{"formula": "U3Pd2PtIn3", "sg": "P-6", "xc": "r2SCAN+SOC", "remark": "another spin order may be lower", "total moment μ_tot [μB per formula unit]": 7.28}
{"formula": "Fe6GaTi5O18", "sg": "P1, no. 1", "xc": "r2SCAN+U", "magnetic moment per formula unit [μB]": 15.0}
{"formula": "FeGaZn", "sg": "Pmmm, no. 47", "xc": "r²SCAN", "remark": "another spin order may be lower", "magnetic moment [μB/formula unit]": 1.95}
{"formula": "Sr3La2Sb4", "sg": "R3, no. 146", "xc": "r²SCAN", "total magnetic moment [μB/formula unit]": 0.00}
{"formula": "Ba4Mn3Th(PO4)8", "sg": "C2/m, no. 12", "xc": "r2SCAN+U", "remark": "the magnetic order is undecided", "total magnetic moment [μB per formula unit]": 3.00}
{"formula": "CuBSeS", "sg": "I212121", "xc": "r²SCAN", "magnetic moment [μB per formula unit]": 0.00}
{"formula": "MgFe(CO3)2", "sg": "P-1", "xc": "r2SCAN+U", "total spin moment per formula unit [μB]": 0.00}
{"formula": "LiCuVO4", "sg": "Imma", "xc": "r2SCAN+U", "net moment per formula unit [μB]": 0.00}
{"formula": "ThSe", "sg": "Fm-3m", "xc": "GGA-PBEsol", "total spin moment per formula unit [μB]": 0.00}
{"formula": "Cs4RuO4", "sg": "C2/m, no. 12", "xc": "DFT-LDA", "remark": "other calculations of this phase find no net moment", "net moment per formula unit [μB]": 2.00}
{"formula": "Nb2VS4", "sg": "Pmma, no. 51", "xc": "r²SCAN", "total magnetic moment per formula unit [μB]": 0.00}
{"formula": "FeNiB", "sg": "Ima2, no. 46", "xc": "WC", "net magnetic moment per f.u. [μB]": 2.03}
{"formula": "MnGeO4", "sg": "P2/c, no. 13", "xc": "r²SCAN", "magnetic moment [μB/formula unit]": 0.00}
{"formula": "Zr3WC4", "sg": "Cmmm, no. 65", "xc": "r²SCAN", "total magnetic moment per formula unit [μB]": 0.00}
{"formula": "Ni2HgIn", "sg": "Fm-3m, no. 225", "xc": "GGA-PBEsol", "magnetic moment [μB per formula unit]": 0.00}
{"formula": "Na2S (sodium sulfide)", "sg": "P6_3/mmc, no. 194", "xc": "HSE06+D3", "net moment [μB/formula unit]": 0.00}
{"formula": "BaZn2Sn2", "sg": "P4/nmm, no. 129", "xc": "r²SCAN", "total magnetic moment [μB/formula unit]": 0.00}
{"formula": "Pb(SCN)2 (lead thiocyanate)", "sg": "P-4m2, no. 115", "xc": "r²SCAN", "magnetic moment [μB/formula unit]": 0.00}
{"formula": "MnPd2Ga", "sg": "Fm-3m, no. 225", "xc": "HSE", "remark": "another spin order may be lower", "magnetic moment [μB per formula unit]": 4.61}
{"formula": "KAsS2", "sg": "Cc, no. 9", "xc": "r2SCAN+rVV10", "total spin moment [μB/formula unit]": 0.00}
{"formula": "BiHgZnO3", "sg": "P2/m, no. 10", "xc": "r2SCAN+rVV10", "total magnetic moment [μB/formula unit]": 0.00}
{"formula": "Fe3Co2Ni7", "sg": "C2", "xc": "r²SCAN", "remark": "another spin order may be lower", "net magnetic moment [μB/formula unit]": 17.26}
{"formula": "ScCo2", "sg": "Fd-3m, no. 227", "xc": "MS2", "total spin moment [μB per formula unit]": 1.34}
{"formula": "Nb4InC2", "sg": "Cmcm, no. 63", "xc": "r²SCAN", "net magnetic moment per f.u. [μB]": 0.00}